formula, space group, functional, result
NiB, Cmcm, PBEsol, cell volume 62.75 Å³; number of atoms in the cell 8
NaAuO₂, "C2/m, monoclinic", TM, unit-cell volume 105.1 Å³; number of formula units Z 2
PbSi4O9, C2, r2SCAN+rVV10, cell volume V 308.8 Å³; number of atoms in the cell 28
La₅Cu, "C2/m, monoclinic", r2SCAN, conventional cell volume (12 atoms) 402.2 Å³
Gd(IO₃)₃, "P2₁/c, monoclinic", r2SCAN, volume of the conventional unit cell (52 atoms) 814.8 Å³
AuAgLi₂, "Fm3̄m, cubic", r2SCAN+rVV10, volume of the conventional unit cell 235.1 Å³; number of atoms in the cell 16
Sc3Zr6Ga2Ge6Te, Pnma, r2SCAN+rVV10, unit cell volume (72 atoms) 1396 Å³
ordered Hf₀.₂Ti₀.₈W, "P4/mmm, tetragonal", PBEsol, unit cell volume (10 atoms) 159.8 Å³; volume per atom 15.98 Å³